First-principles data

| Crystal | Symmetry | Method | Mean Bader effective charge Q_B of Sr [e] | Mean Bader effective charge Q_B of Ca [e] | Mean Bader effective charge Q_B of Mg [e] |
|---|---|---|---|---|---|
| SrCa2Mg9 | R-3m | r²SCAN | 1.28 | 1.27 | -0.40 |